P41212 SiO2(101), distorted by relaxation, on P63/mmc Ti(0001)
functional: r2SCAN+rVV10
remark: an idealized interface; this method failed its lab check
static (relaxed-ion) inverse interfacial capacitance: -3.4 m²/F
ΔEOT in the static (relaxed-ion) limit: -1.2 angstrom

Si2CN4(100) [Aea2]/iron(110) [Im-3m]
functional: r2SCAN+rVV10
remark: an idealized interface; this method failed its lab check
static (relaxed-ion) inverse interfacial capacitance: -2.7 m²/F
ΔEOT in the static (relaxed-ion) limit: -0.9 angstrom